Calculated properties

Within r²SCAN, hexagonal Zr₅CuBi₃ in P6₃/mcm, No. 193 is found to have an interband ε2 (0.5 eV) of 65, an interband ε2 (0.75 eV) of 39, an interband ε2 (1 eV) of 31, an interband ε2 (1.25 eV) of 24, an interband ε2 (1.5 eV) of 22 and an interband ε2 (2 eV) of 19.
Within r²SCAN, ScRuSn4 in I4/mcm is found to have an interband ε2 (3 eV) of 17 and an interband ε2 (5 eV) of 12.
cubic NiRuP in F4̄3m, No. 216 was studied in r²SCAN, where its interband ε2 (0.5 eV) equals 18, its interband ε2 (0.75 eV) equals 19, its interband ε2 (1 eV) equals 36, its interband ε2 (1.25 eV) equals 31, its interband ε2 (1.5 eV) equals 24 and its interband ε2 (2 eV) equals 16.
monoclinic Ba₂Au₂Zn₃ in C2/m, No. 12 was studied in r²SCAN, where its interband ε2 (0.5 eV) equals 53, its interband ε2 (0.75 eV) equals 45, its interband ε2 (1 eV) equals 37, its interband ε2 (1.25 eV) equals 28, its interband ε2 (1.5 eV) equals 25 and its interband ε2 (2 eV) equals 16.
Within r²SCAN, cubic VFeRuAl in F4̄3m, No. 216 is found to have an interband ε2 (3 eV) of 28 and an interband ε2 (5 eV) of 7.9.
Within r²SCAN, hexagonal ZrNiZn in P6̄2m, No. 189 is found to have an interband ε2 (0.5 eV) of 102, an interband ε2 (0.75 eV) of 40, an interband ε2 (1 eV) of 26, an interband ε2 (1.25 eV) of 19, an interband ε2 (1.5 eV) of 17 and an interband ε2 (2 eV) of 28.
Within r²SCAN, rhombohedral Mg₂Ni₃Sn in R3̄m, No. 166 is found to have an interband ε2 (3 eV) of 9.1 and an interband ε2 (5 eV) of 7.2.
Within r²SCAN, tetragonal Pd₅Pt₄In₄ in I4/m, No. 87 is found to have an interband ε2 (0.5 eV) of 77, an interband ε2 (0.75 eV) of 47, an interband ε2 (1 eV) of 33, an interband ε2 (1.25 eV) of 28, an interband ε2 (1.5 eV) of 23 and an interband ε2 (2 eV) of 15.
orthorhombic CaInBi₄ in Cmcm, No. 63 was studied in r2SCAN+rVV10, where its interband ε2 (3 eV) equals 8.5 and its interband ε2 (5 eV) equals 4.8.
Within r²SCAN, Y3Au2Cd3 in P-62m is found to have an interband ε2 (0.5 eV) of 66, an interband ε2 (0.75 eV) of 34, an interband ε2 (1 eV) of 27, an interband ε2 (1.25 eV) of 25, an interband ε2 (1.5 eV) of 21 and an interband ε2 (2 eV) of 12.
tetragonal W₂CoRh in P4/mmm, No. 123 was studied in r²SCAN, where its interband ε2 (3 eV) equals 25 and its interband ε2 (5 eV) equals 15.
Sc5PTe5 in C2/m was studied in r2SCAN+rVV10, where its interband ε2 (3 eV) equals 9.5 and its interband ε2 (5 eV) equals 7.8.
tetragonal Ta₅Sn₂Si in I4/mcm, No. 140 was studied in r²SCAN, where its interband ε2 (0.5 eV) equals 66, its interband ε2 (0.75 eV) equals 49, its interband ε2 (1 eV) equals 41, its interband ε2 (1.25 eV) equals 30, its interband ε2 (1.5 eV) equals 25 and its interband ε2 (2 eV) equals 23.
cubic RuRhZnSi in F4̄3m, No. 216 was studied in r²SCAN, where its interband ε2 (0.5 eV) equals 21, its interband ε2 (0.75 eV) equals 13, its interband ε2 (1 eV) equals 10, its interband ε2 (1.25 eV) equals 9.6, its interband ε2 (1.5 eV) equals 9.0 and its interband ε2 (2 eV) equals 12.
Y2ScIr4Ga3 in P-4m2 was studied in r²SCAN, where its interband ε2 (3 eV) equals 15 and its interband ε2 (5 eV) equals 8.4.
monoclinic Sc₂Ni₂Si in C2/c, No. 15 was studied in r²SCAN, where its interband ε2 (3 eV) equals 13 and its interband ε2 (5 eV) equals 8.4.